DFT results

| Crystal | Symmetry | Case | Functional | Remark | Result |
|---|---|---|---|---|---|
| orthorhombic TiNiTe2 | Cmce | - | r²SCAN+rVV10 | - | Fermi-level DOS including spin-orbit effects 0.26 per eV per atom |
| orthorhombic In11Sr3 | Immm | - | r²SCAN | - | rms displacement of Sr along the a axis at 298 K 0.126 Å; rms vibrational amplitude of Sr in the b direction at 298 K 0.138 Å; rms displacement of Sr along c at 298 K 0.123 Å; rms displacement of In along the a axis at 298 K 0.138 Å; rms vibrational amplitude of In in the b direction at 298 K 0.144 Å; rms displacement of In along c at 298 K 0.140 Å |
| Ba2Ca2BiAsO | I4mm | at 600 K | r²SCAN+rVV10 | - | κL,a 1.6 W/m·K; κL along b 1.6 W/m·K; lattice part of the thermal conductivity along c 0.71 W/m·K |
| tetragonal ordered Fe3Sn0.5Ge0.5 | P4/mmm | at the lattice parameters of Fe6GaGe | r²SCAN | - | electronic density of states near the Fermi level (within about 0.2 eV) 0.461 states/eV per atom; near-EF spin polarization -4.83 %; maximum spin magnetic moment on a single atom 2.606 μ_B |
| orthorhombic Ag4S2F | Cmcm | - | r²SCAN | - | reflectance dip wavelength 620 nm; reflectance at the dip 14 % |
| monoclinic Al4MgO7 | C2/c | (100) slab, outermost layer O, subsurface Al | r²SCAN | - | energy of occupied surface states above the valence band maximum 0.41 eV; average surface stress (fxx + fyy)/2 (positive in tension) -3.3 N/m |
| orthorhombic YSrBa2 | Pmmm | - | r²SCAN | - | electronic density of states near the Fermi level (within about 0.2 eV) 1.200 states/eV per atom; mean carrier speed at the Fermi energy 2.537 10⁵ m/s; ħω_p (directional average) 2.396 eV; orientation-averaged ρλ product 29.17 10⁻¹⁶ Ω m² |
| monoclinic Al4ZnO7 | C2/c | - | r²SCAN | - | cV(298 K) 0.693 J g⁻¹ K⁻¹ |
| orthorhombic CoEr6Te2 | Amm2 | - | r²SCAN+rVV10 | - | bulk modulus under hydrostatic loading 63.0 GPa |
| Y4PdBi | P21/m | - | r²SCAN | - | total magnetic moment per atom 0.08 Bohr magnetons per atom |
| orthorhombic BaSbO2Cl | Cmcm | chlorine on the oxygen site (ClO), growth conditions most conducive to defect formation | r²SCAN with HSE06 band edges | - | ΔEf(q = 0) with the Fermi energy at the VBM 3.37 eV; ΔEf(q = -1) with the Fermi energy at the VBM 6.47 eV |
| Hf3ZrO8 | I-42m | O 1s core level | HSE06 | - | binding energy relative to the valence band maximum 526.36 eV |
| SrB2S4 | P21/c | N on S's site, site 4e at 0.47 0.2 0.06, in the growth that favours it most | r²SCAN with HSE06 band edges | - | defect formation energy with EF halfway between the VBM and CBM 1.45 eV |
| orthorhombic BaRb4Si3O9 | Ama2 | - | r²SCAN | - | conduction-band effective mass 0.45 m0 |
| Ti2Nb2VB6 | Cmmm | - | r²SCAN | - | B 2p orbital occupancy per atom 2.6; barycentre of the filled part of the B 2p band referenced to the Fermi energy -4.40 eV |
| monoclinic AlAgTe2O8 | C2/m | - | MACE-MPA-0 (machine-learned potential) | - | lowest optical phonon frequency at Γ (imaginary shown as negative) 41.32 cm⁻¹ |
| Cu3Pt2Ag4 | Fmm2 | - | r²SCAN | - | volume 15.0 Å^3/atom |
| Ga0.15Ge0.41Te0.22Se0.22 glass | - | - | r²SCAN with HSE06's shift | a learned potential made the glass | n at 1550 nm 4.052 |
| hexagonal Hf2GeN | P63/mmc | biaxially strained by -1.2% in the (0001) plane | PBEsol | - | lowest optical phonon frequency at Γ (imaginary shown as negative) 61.96 cm⁻¹ |
| Heusler AlTiFe2 | - | - | r²SCAN, for the best-conducting or the mean polarisation | above a zero of ε1 at 0.47 eV that is too damped to count | energy of the lowest-lying plasmon mode for the most conducting or the mean polarization 17.26 eV |
| FeW3(PO4)6 | P1 | - | r²SCAN+U shifted to the HSE06 gap | - | theoretical blueshift of the absorption onset from the bandgap 0.13 eV; photon energy at which the direct absorption coefficient reaches 10 μm⁻¹ 3.70 eV; direct optical absorption coefficient α at λ = 589 nm 4.4 per μm; ideal solar cell efficiency for a 0.5 μm thick absorber with direct absorption only 23.9 % |
| tetragonal ZnNi6Co | P4/mmm | - | r²SCAN | - | interband part of Im ε(ω) at a photon energy of 0.5 eV 84; interband part of Im ε(ω) at a photon energy of 0.75 eV 74; interband part of Im ε(ω) at a photon energy of 1 eV 67; interband part of Im ε(ω) at a photon energy of 1.25 eV 41; interband part of Im ε(ω) at a photon energy of 1.5 eV 29; interband part of Im ε(ω) at a photon energy of 2 eV 22 |
| rhombohedral FeYB2O6 | R-3 | - | HSE06 | not the ground state | maximum spin magnetic moment on a single atom 4.248 μ_B |
| α-Ge | - | sulfur–antimony defect pair (SGe–SbGe) | HSE06 | - | complex binding energy (positive if bound) for Fermi level at the valence band maximum 0.18 eV; complex binding energy (positive if bound) for Fermi level in the middle of the gap 0.84 eV; complex binding energy (positive if bound) for Fermi level at the conduction band minimum 0.92 eV; complex binding energy (positive if bound) for neutral defects 0.92 eV |